{"formula": "Ba6Sr5CaMg4", "sg": "No. 12", "case": "+2% biaxial strain in the (010) plane", "xc": "PBEsol", "volume per atom [Å^3/atom]": 46.4}